DFT results

- Mg4CuGa (space group C2/c): r2SCAN resistivity times mean free path along worst axis 16.0 ×10⁻¹⁶ Ω m²
- AgCu₃ (space group P1̄, #2): r2SCAN elastic constant (C24) -8.8 GPa, elastic constant (C25) -9.4 GPa, elastic constant (C26) -6.4 GPa, elastic constant (C34) -0.9 GPa, elastic constant (C35) 20.6 GPa, elastic constant (C36) -11.1 GPa
- Cl₈PdZn₂ (space group C2/m, #12): r2SCAN+rVV10 shifted to the HSE06 gap calculated onset above band gap 0.11 eV, onset of direct absorption at 10 per μm 2.22 eV, direct absorption at 589 nm 0.00 per μm, efficiency of an ideal solar cell 0.5 μm thick by direct absorption 17.8 %
- Cd₂Se₇Zn₅ (space group R3m, #160): HSE06 calculated smallest direct gap 1.864 eV
- Ag2BeGeO4 (space group I-4): r2SCAN, quasi-harmonic to first order mean linear thermal expansion at 300 K by r2SCAN 8.4 10⁻⁶/K, mean linear thermal expansion from 300 to 1000 K by r2SCAN 10.1 10⁻⁶/K, mean Grüneisen parameter at 300 K by r2SCAN 1.20, thermal pressure coefficient at 300 K by r2SCAN 3.15 MPa/K
- GaNbNi (space group F4̄3m, #216): r2SCAN electron Frohlich coupling 0.096, electron polaron binding 3.6 meV, electron polaron mass 0.44 m_e, hole Frohlich coupling 0.066, hole polaron binding 2.5 meV, hole polaron mass 0.22 m_e
- C₉H₁₄N₃O₁₀S₃Tb (space group P1̄, #2): r2SCAN+rVV10 shifted to the HSE06 gap refractive index at 589 nm (at 33° from c) 1.66, refractive index at 589 nm (at 45° from a) 1.84, refractive index at 589 nm (at 47° from b) 1.93
- Cu₂HgSe₂SnTe₂ (space group C2, #5), indium on the tin site (InSn), dopant: In, 16.7%: LDA density of states within about 0.4 eV of the Fermi level 0.282 states/eV per atom
- rammelsbergite (nickel diarsenide): r2SCAN (remark: without LO-TO splitting) highest zone-center phonon 293 cm-1
- Al₄ScTi (space group F4̄3m, #216), cell parameters taken from ScHfAl₄: PET-OMat-S (machine-learned potential) (remark: without LO-TO splitting) highest zone-center phonon 483 cm-1
- ZnSe₂(100)/TaON(111̄): r2SCAN+rVV10 with HSE06 band edges valence offset (film less substrate) 1.73 eV, conduction offset (film less substrate) 0.310 eV
- L10 titanium aluminide: r2SCAN bulk modulus 115 GPa [experiment: TiAl (γ, P4/mmm): bulk modulus 111 GPa]